Computed values

| Formula | Symmetry | Case | Theory | Remark | Result |
|---|---|---|---|---|---|
| TlGeI3 | Pnma | - | r2SCAN+rVV10 | - | G 11 GPa; Young modulus 27 GPa |
| silver cobalt fluoride (AgCoF4) | Cmmm | - | r2SCAN+U | elastically unstable | D_calc 4.87 g/cm3 |
| AgSc(CO3)2 | C2/c | - | r2SCAN | - | hole Fröhlich coupling constant 9.84; ⟨ħω_LO⟩ 60 meV |
| intermetallic Cu4In3Sn | Pmm2 | - | OFR2 | - | density of states N(E) averaged over approximately E_F ± 0.4 eV 0.319 states/eV per atom |
| intermetallic La3Zn3Al2 | Cmcm | - | r2SCAN | - | ω_p 2.31 eV; rms band velocity at the Fermi level 2.82 ×10⁵ m/s; ρ_0λ product 28.7 ×10⁻¹⁶ Ω m²; lowest Drude plasma frequency 2.11 eV; largest principal plasma frequency 2.61 eV; resistivity–mean free path product along the best axis 25.2 ×10⁻¹⁶ Ω m² |
| iodyl disulfate | P21/c | - | r2SCAN+rVV10 | - | volume per atom 14 A^3/atom |
| calcium iridium sulfide (Ca5Ir3S12) | P-62m | ε_[1-100] = +1.6%, uniaxial | PBEsol | - | volume per atom 20 A^3/atom |
| Sr6CdHf(BO3)6(11-20) surface | R-3 | - | r2SCAN | - | surface energy per unit area 0.9 J/m² |